First-principles data

cubic YRh4In in F-43m, #216 by r²SCAN => absorption of a small sphere in water (400 to 700 nm) 15 μm²/μm³, absorption of a small sphere in water (700 to 1350 nm) 3.5 μm²/μm³
hexagonal YAl2 in P6_3/mmc, #194 by r²SCAN => absorption of a small sphere in water (400 to 700 nm) 11 μm²/μm³, absorption of a small sphere in water (700 to 1350 nm) 5.2 μm²/μm³
YTaAl in P4/nmm by r²SCAN => absorption of a small sphere in water (400 to 700 nm) 19 μm²/μm³, absorption of a small sphere in water (700 to 1350 nm) 6.0 μm²/μm³
tetragonal Ca2Pd4ZnSi3 in P-4m2, #115 by r²SCAN => absorption of a small sphere in water (400 to 700 nm) 33 μm²/μm³, absorption of a small sphere in water (700 to 1350 nm) 5.0 μm²/μm³
orthorhombic Ti2Nb5Ru in Pbam, #55 by r²SCAN => absorption of a small sphere in water (400 to 700 nm) 12 μm²/μm³, absorption of a small sphere in water (700 to 1350 nm) 4.0 μm²/μm³
orthorhombic TaRuSi in Ima2, #46 by r²SCAN => absorption of a small sphere in water (400 to 700 nm) 9.8 μm²/μm³, absorption of a small sphere in water (700 to 1350 nm) 3.9 μm²/μm³
hexagonal HfTiGe in P-62m, #189 by r²SCAN => absorption of a small sphere in water (400 to 700 nm) 16 μm²/μm³, absorption of a small sphere in water (700 to 1350 nm) 3.9 μm²/μm³
hexagonal Ti4AlCO2 in P6_3/mmc, #194 by r²SCAN => absorption of a small sphere in water (400 to 700 nm) 20 μm²/μm³, absorption of a small sphere in water (700 to 1350 nm) 6.1 μm²/μm³
orthorhombic LaIrZn3 in Cmcm, #63 by r²SCAN => absorption of a small sphere in water (400 to 700 nm) 18 μm²/μm³, absorption of a small sphere in water (700 to 1350 nm) 4.6 μm²/μm³
tetragonal BaRu2Sb2 in I4/mmm, #139 by r2SCAN+rVV10 => absorption of a small sphere in water (400 to 700 nm) 19 μm²/μm³, absorption of a small sphere in water (700 to 1350 nm) 6.7 μm²/μm³
YGa3Al2 in C2/c by r²SCAN => absorption of a small sphere in water (400 to 700 nm) 9.2 μm²/μm³, absorption of a small sphere in water (700 to 1350 nm) 2.9 μm²/μm³
SrRuRh2Ga4 in R-3m by r²SCAN => absorption of a small sphere in water (400 to 700 nm) 17 μm²/μm³, absorption of a small sphere in water (700 to 1350 nm) 5.1 μm²/μm³